Simulation summary

- yttrium monosilicide in P2<sub>1</sub>/m, monoclinic: DFT (r2SCAN) unit-cell volume (4 atoms) 86.85 Å³
- TlNb<sub>3</sub>VCl<sub>11</sub> in Pnma, orthorhombic: r2SCAN+U unit-cell volume 1546 Å³, number of atoms in the cell 64